crystal	symmetry	case	functional	result
Cu4AgZr	F-43m	-	HSE06	lowest zone-center optical phonon frequency (negative if imaginary) 107.7 cm^-1
NiCo2Al3	P4/mmm	-	PET-OMat-S (machine-learned potential)	lowest zone-center optical phonon frequency (negative if imaginary) 154.2 cm^-1
GaW2P	P4mm	-	PET-OMAD-S (machine-learned potential)	lowest zone-center optical phonon frequency (negative if imaginary) 134.2 cm^-1
Ca5SrSe6	C2/m	-	PBEsol	lowest zone-center optical phonon frequency (negative if imaginary) 97.77 cm^-1; mean high-frequency relative permittivity 5.766; Tr(κL)/3 at 300 K 7.754 W/m-K; isotopically pure lattice thermal conductivity κ_pure at 300 K, averaged over x, y and z 8.082 W/m-K; isotropically averaged refractive index n(λ → ∞) 2.401
AlIn4P4As	Imm2	+3% biaxial strain in the (010) plane, other dimensions held	PET-OMAD-S (machine-learned potential)	lowest zone-center optical phonon frequency (negative if imaginary) 49.94 cm^-1
NiYB2	Amm2	+0.75% uniaxial strain along [100]	HSEsol	lowest zone-center optical phonon frequency (negative if imaginary) 142.0 cm^-1
Zn3CaSeTe3	R3m	-	LDA	lowest zone-center optical phonon frequency (negative if imaginary) 18.27 cm^-1
PdRuLa2	Amm2	-	PBEsol	lowest zone-center optical phonon frequency (negative if imaginary) 77.50 cm^-1
AlIn4PAs4	Imm2	-	HSE06	lowest zone-center optical phonon frequency (negative if imaginary) 48.37 cm^-1
Al4GaSb3As2	R3m	-	r2SCAN	lowest zone-center optical phonon frequency (negative if imaginary) 40.66 cm^-1
Cd2Zn3O5	Cm	-	r2SCAN	lowest zone-center optical phonon frequency (negative if imaginary) 55.12 cm^-1
PtTiZr	I4mm	-	PET-OMat-S (machine-learned potential)	lowest zone-center optical phonon frequency (negative if imaginary) 116.8 cm^-1
Mg2PbGeN4	Pmn21	-	PBEsol	lowest zone-center optical phonon frequency (negative if imaginary) 74.80 cm^-1
Pb5Te3SSe	Cm	-	r2SCAN	lowest zone-center optical phonon frequency (negative if imaginary) 24.50 cm^-1
Ba4BiAsO8	Cmmm	on the lattice of Ba4BiSbO8	PBEsol	lowest zone-center optical phonon frequency (negative if imaginary) -84.30 cm^-1; mean high-frequency relative permittivity 5.203; isotropically averaged refractive index n(λ → ∞) 2.281
KAuC2	P42/mmc	-	PBEsol	lowest zone-center optical phonon frequency (negative if imaginary) 25.18 cm^-1
NaO	Cmce	-	r2SCAN	lowest zone-center optical phonon frequency (negative if imaginary) 134.6 cm^-1; mean high-frequency relative permittivity 2.313; isotropically averaged refractive index n(λ → ∞) 1.521
SnSe2	I4/mmm	-	r²SCAN+rVV10	lowest zone-center optical phonon frequency (negative if imaginary) -26.64 cm^-1
Ag4PtPd4	I4/mmm	-2% uniaxial strain along [001]	r2SCAN	lowest zone-center optical phonon frequency (negative if imaginary) 96.27 cm^-1
Co2VSi3	R3m	-	PBEsol	lowest zone-center optical phonon frequency (negative if imaginary) 169.1 cm^-1
Ga4ZrSc	F-43m	-	LDA	lowest zone-center optical phonon frequency (negative if imaginary) 61.85 cm^-1
CrMgF6	P312	-	PET-OMat-S (machine-learned potential)	lowest zone-center optical phonon frequency (negative if imaginary) 140.5 cm^-1
CuSc3O6	P-1	-1.5% biaxial strain in the (010) plane	r2SCAN	lowest zone-center optical phonon frequency (negative if imaginary) 150.2 cm^-1
Cs3PS4	I-43m	-	PET-MAD-S 1.6+D3(BJ) (machine-learned potential)	lowest zone-center optical phonon frequency (negative if imaginary) 33.50 cm^-1
NiRh2MgC	P4/mmm	-	MACE-MPA-0 (machine-learned potential)	lowest zone-center optical phonon frequency (negative if imaginary) 78.57 cm^-1
SrZnC2O6	R-3	+1.5% biaxial strain in the (10-10) plane	r²SCAN+D3(BJ)	lowest zone-center optical phonon frequency (negative if imaginary) 81.83 cm^-1; mean high-frequency relative permittivity 2.837; isotropically averaged refractive index n(λ → ∞) 1.685
MgAl2Se4	R-3m	-	LDA	lowest zone-center optical phonon frequency (negative if imaginary) 40.84 cm^-1
VBaF6	R-3m	-	SevenNet-l3i5 (machine-learned potential)	lowest zone-center optical phonon frequency (negative if imaginary) 40.54 cm^-1
SnCd2SiN4	I-4	on the lattice of Zn2SnSiN4	PBEsol	lowest zone-center optical phonon frequency (negative if imaginary) 84.93 cm^-1; mean high-frequency relative permittivity 6.351; isotropically averaged refractive index n(λ → ∞) 2.520
Cu5Nb	Cmmm	-	MACE-MPA-0 (machine-learned potential)	lowest zone-center optical phonon frequency (negative if imaginary) -60.54 cm^-1
CoSrO6Br	P312	-	PBEsol+U	lowest zone-center optical phonon frequency (negative if imaginary) 128.7 cm^-1
GaAlTa8Ge2	P422	+1.2% biaxial strain in the (001) plane	r2SCAN	lowest zone-center optical phonon frequency (negative if imaginary) 92.36 cm^-1